According to PET-OMAD-S (machine-learned potential), tantalum phosphide (TaP) (P-6m2) has a unit cell volume (Z = 1) of 30.91 Å³. At the r2SCAN+rVV10 level, LiBaGe2 (Pnma) shows a unit cell volume (16 atoms) of 404.8 Å³ and a volume per atom of 25.30 Å³. According to GGA-PBE, PdCo (R-3m) has a unit cell volume (hexagonal axes, Z = 3) of 80.17 Å³. At the rVV10 level, Tl3OCl (C2/m) shows a unit cell volume of 521.9 Å³ and a number of formula units Z of 4. At the PET-OMat-S (machine-learned potential) level, Sb3Te2 (R-3m) (remark: doubtful: it relaxed to a cell whose proportions differ from the given one's by over 8%) shows a unit cell volume (hexagonal axes) of 485.0 Å³ and a number of atoms in the cell of 15. At the r²SCAN level, AuCu3-type YIn3 shows a unit cell volume (Z = 1) of 98.20 Å³. At the r²SCAN level, RbAg3Te2 (C2/m) shows a unit cell volume (24 atoms) of 697.0 Å³. At the r2SCAN+rVV10 level, Cd3Si8P8Br6 (P312) shows a unit cell volume of 618.2 Å³ and a number of formula units Z of 1. At the PET-MAD-S 1.6 (machine-learned potential) level, Au6Sn2Bi3Sb (Amm2) shows a unit cell volume of 586.1 Å³, a number of formula units Z of 2 and a volume per atom of 24.42 Å³. At the MACE-MPA-0 (machine-learned potential) level, Al5Ga (Cmmm) shows a unit cell volume (Z = 2) of 199.5 Å³. At the r²SCAN level, Ir4Si5 (P2_1/m) shows a unit cell volume (Z = 2) of 260.8 Å³. At the HSE level, MgPtPdSi (F-43m) shows a unit cell volume of 230.7 Å³ and a number of atoms in the cell of 16. At the r²SCAN level, Cs3Co5Fe2Se10 (I-4m2) shows a unit cell volume of 1032 Å³ and a number of atoms in the cell of 40. At the Stillinger-Weber (force field) level, Cd3Hg2S3Se2 (R3m) shows a unit cell volume (hexagonal axes) of 782.5 Å³, a number of formula units Z of 3 and a volume per atom of 26.08 Å³. At the r2SCAN+rVV10 level, Tl2U2HfSe6 (C2/m) shows a unit cell volume of 667.7 Å³ and a number of formula units Z of 2. At the r²SCAN level, CoIrSi (P4/nmm) shows a unit cell volume (Z = 2) of 74.34 Å³ and a volume per atom of 12.39 Å³. According to r2SCAN+rVV10, AgGa6As9 (F-43m) has a unit cell volume of 1486 Å³ and a number of atoms in the cell of 64. According to r²SCAN, Ca3Pt2Ga2 (Pbcm) has a unit cell volume of 625.2 Å³ and a number of atoms in the cell of 28. At the HSE level, VSi2O6 (C2/c) shows a unit cell volume (36 atoms) of 407.2 Å³ and a volume per atom of 11.31 Å³. At the GGA-PBEsol level, Rb2NaBi (Cmcm) shows a unit cell volume of 679.0 Å³ and a number of formula units Z of 4. At the GGA-PBEsol level, Ga5As2Sb3 (R3m) shows a unit cell volume (hexagonal axes) of 785.6 Å³ and a number of formula units Z of 3. At the GGA-PBE level, Cs2FI (R-3m) shows a unit cell volume (hexagonal axes, Z = 3) of 502.7 Å³. According to DFT-LDA, SrTaNb2O6 (Amm2) has a unit cell volume of 244.8 Å³, a number of formula units Z of 2 and a volume per atom of 12.24 Å³. According to vdW-DF-C09, Cu3In2Bi (Amm2) has a unit cell volume (12 atoms) of 230.5 Å³. According to r²SCAN, Ac2In(SH)S4 (Cmc21) has a unit cell volume (36 atoms) of 852.5 Å³ and a volume per atom of 23.68 Å³. According to HSE, NbSbO4 (Pna2_1) has a unit cell volume of 329.5 Å³ and a number of atoms in the cell of 24. According to GGA-PBEsol, Ba2NaIn (Fm-3m) has a unit cell volume of 630.1 Å³ and a number of formula units Z of 4. At the r2SCAN+rVV10 level, TlGa(SO4)2F2 (P21/c) shows a unit cell volume of 353.9 Å³ and a number of formula units Z of 2. At the r²SCAN level, Na2CaF4 (I41/amd) shows a unit cell volume of 359.0 Å³, a number of atoms in the cell of 28 and a volume per atom of 12.82 Å³. According to revTPSS, rock-salt ScSb (Fm-3m) has a unit cell volume of 199.2 Å³ and a number of formula units Z of 4. According to HSE, beta-CuCNS (P6_3mc) has a unit cell volume (8 atoms) of 143.2 Å³. At the HSE level, NiAs-type IrSn (P63/mmc) shows a unit cell volume of 77.05 Å³ and a number of atoms in the cell of 4.